First-principles data

r²SCAN with HSE06 band edges run on ordered Cd₀.₂₅Zn₀.₇₅O (Pmn2₁), Cd_Zn, Wyckoff site 4b, x = 0.25, y = 0.34, z = 0.5, growth conditions minimizing the defect formation energy finished: charge-state 0 formation energy (EF at the VB maximum) = 0.37 eV